DFT results

orthorhombic CsTmZnTe$_3$ (Cmcm), Pr substitutional on Tm ($\mathrm{Pr_{Tm}}$), under the most favorable growth conditions for the defect / r2SCAN+rVV10 with HSE06 band edges / energy of defect formation with the Fermi level at the gap centre 0.02 eV
Ti$_2$GeC MAX phase / DFT (r2SCAN) / average on-site harmonic force constant for titanium 246 N/m / average on-site harmonic force constant for germanium 107 N/m / average on-site harmonic force constant for carbon 259 N/m
C14 TbOs$_2$ / DFT (r2SCAN) / PDOS(E$_F$) of terbium 5d orbitals per eV per atom of Tb 0.41 / PDOS(E$_F$) of osmium 5d orbitals per eV per atom of Os 1.17
Ag6ZnF12 (R-3) / DFT (r2SCAN) / average on-site harmonic force constant for silver 132 N/m / average on-site harmonic force constant for zinc 169 N/m / average on-site harmonic force constant for fluorine 65 N/m
tetragonal ScCo$_2$RuC (P4/mmm), (100)-oriented surface, terminated by ScCo over CoRuC / DFT (r2SCAN) / E$_{vac}$ − E$_F$ 3.89 eV
SrBi5O9 (P1) / r2SCAN+rVV10 / energy barrier for interlayer sliding 11.55 meV Å⁻² / interlayer sliding barrier (at the harder gap if there are two) 11.55 meV Å⁻²
orthorhombic Cu$_3$AsS$_4$ (Pmn2$_1$), Cu monovacancy ($\mathrm{V_{Cu}}$), Wyck. 2a, frac. coords. 0 0.16 0, most defect-favoring growth limit / r2SCAN with HSE06 band edges (remark: further charges may be stable) / formation energy at the VBM for charge state -1 0.52 eV
orthorhombic ordered MnNiGe$_{0.5}$Si$_{0.5}$ (Pmc2$_1$) / DFT (r2SCAN) / number of 4p electrons per germanium atom in filled states 3.4 / occupied Ge 4p band centre relative to E$_F$ -4.21 eV / number of 3p electrons per silicon atom in filled states 3.3 / occupied Si 3p band centre relative to E$_F$ -4.33 eV